Simulation summary

At the r2SCAN level, orthorhombic ScMg$_5$Rh$_6$ [Cmmm, orthorhombic] shows an unscreened Drude plasma energy of 6.03 eV, an unscreened plasma energy (minimum over polarisation directions) of 5.79 eV, a first (lowest) plasmon energy of 15.13 eV, a localized surface plasmon resonance quality factor −ε$_1$/ε$_2$ at 633 nm of 0.26, a fraction of incident sunlight absorbed by an opaque specimen of 34 % and a T$_{vis}$ of a 10 nm film of 32 %.
At the r2SCAN level, orthorhombic ScCu$_2$Au [Pmmn, orthorhombic] shows an unscreened Drude plasma energy of 4.64 eV, an unscreened plasma energy (minimum over polarisation directions) of 3.99 eV, a first (lowest) plasmon energy of 12.44 eV, a fraction of incident sunlight absorbed by an opaque specimen of 42 %, a T$_{vis}$ of a 10 nm film of 32 % and a spectral width of the hyperbolic regime of 0.00 eV.
According to r2SCAN, orthorhombic Mn$_5$Ru$_3$ [Cmmm, orthorhombic] has an unscreened Drude plasma energy of 3.62 eV, an unscreened plasma energy (minimum over polarisation directions) of 3.31 eV, a first (lowest) plasmon energy of 10.55 eV, a fraction of incident sunlight absorbed by an opaque specimen of 37 %, a T$_{vis}$ of a 10 nm film of 12 % and a spectral width of the hyperbolic regime of 0.00 eV.
At the r2SCAN level, tetragonal PtIn$_4$ [I4/mmm, tetragonal] shows an unscreened Drude plasma energy of 6.80 eV, an unscreened plasma energy (minimum over polarisation directions) of 6.75 eV, a first (lowest) plasmon energy of 12.01 eV, a localized surface plasmon resonance quality factor −ε$_1$/ε$_2$ at 633 nm of 0.49, a fraction of incident sunlight absorbed by an opaque specimen of 27 % and a T$_{vis}$ of a 10 nm film of 20 %.